DFT results

BaCu$_{2}$O$_{8}$P$_{2}$ (space group P$\bar{1}$)
functional: r2SCAN+U
avg. spin mag. moment per Cu (own + induced): 1 μ_B

Cl$_{6}$CrK$_{4}$ (space group P4/mnc)
functional: r2SCAN+U+rVV10
avg. spin mag. moment per Cr (own + induced): 4 μ_B

EuO$_{6}$Ra$_{2}$Te (space group Fm$\bar{3}$m)
functional: r2SCAN+U
avg. spin mag. moment per Eu (own + induced): 6.99 μ_B

CuNiS$_{2}$ (space group P$\bar{4}$m2)
functional: r2SCAN meta-GGA
avg. spin mag. moment per Ni (own + induced): 1.31 μ_B